{"compound": "silver tetrachloroaurate (112) surface", "space_group": "#15", "system": "outermost layer Cl, subsurface Cl, from the bulk band edges", "method": "r2SCAN+rVV10", "surface electron affinity χ [eV]": 6.29}
{"compound": "BaSrCu₂Se₂F₂", "space_group": "#99", "system": "vanadium incorporated on the Cu sublattice", "method": "r2SCAN with HSE06 band edges", "300 K emission peak width (FWHM) for capture of a VBM hole by the 0 charge state [eV]": 0.35}